Computed values

DFT (PBEsol) gives PtCo3Al4 in P4/mmm a volume of the conventional unit cell (Z = 1) of 96.14 Å³.

PET-OMat-S (machine-learned potential) gives gadolinium nickel borocarbide in I4/mmm a volume of the conventional unit cell (Z = 2) of 132.1 Å³.

DFT (PBE) predicts that Ga2B3N3P2 in Cm has a volume of the conventional unit cell of 209.6 Å³ and a number of formula units Z of 2.

r²SCAN+SOC predicts that In3AsSb2 in P3m1 has a volume of the conventional unit cell of 197.6 Å³, a number of atoms in the cell of 6 and a volume per atom of 32.93 Å³.

DFT (r2SCAN) gives LaYAuZn in F-43m a volume of the conventional unit cell (16 atoms) of 399.3 Å³.

DFT (PBEsol) gives RuNiSi4 in R-3m a volume of the conventional unit cell (hexagonal axes) of 250.3 Å³ and a number of atoms in the cell of 18.

PET-OMAD-S (machine-learned potential) predicts that NaSnH in Ama2 has a volume of the conventional unit cell of 252.1 Å³, a number of formula units Z of 4 and a volume per atom of 21.01 Å³.

DFT (PBEsol) gives strontium hexafluoroplumbate(IV) in R-3 a volume of the conventional unit cell (hexagonal axes, 24 atoms) of 326.2 Å³ and a volume per atom of 13.59 Å³.

r²SCAN, at 300 K with vibrations predicts that rock-salt silver monobromide in Fm-3m has a volume of the conventional unit cell (Z = 4) of 199.1 Å³ and a volume per atom of 24.89 Å³.

EAM (force field) gives Ti2Mo8AlNi in P-1 a volume of the conventional unit cell of 188.5 Å³ and a number of atoms in the cell of 12.

DFT (PBEsol) predicts that ZrRhPdCu in Pmmm has a volume of the conventional unit cell (Z = 1) of 59.08 Å³.

DFT (PBEsol) gives Hf2TiSnO8 in Immm a volume of the conventional unit cell of 283.8 Å³ and a number of formula units Z of 2.

DFT-LDA predicts that Sn2SeTe in P4/mmm has a volume of the conventional unit cell of 111.7 Å³, a number of formula units Z of 1 and a volume per atom of 27.94 Å³.

r²SCAN+rVV10 predicts that Rb2Sc2SnSe5 in P21/m has a volume of the conventional unit cell of 614.8 Å³ and a number of formula units Z of 2.

r²SCAN+rVV10 predicts that La2Os2I in P63/mmc has a volume of the conventional unit cell of 285.1 Å³ and a number of formula units Z of 2.

DFT-LDA gives TaPt in Cmcm a volume of the conventional unit cell of 128.7 Å³, a number of formula units Z of 4 and a volume per atom of 16.09 Å³.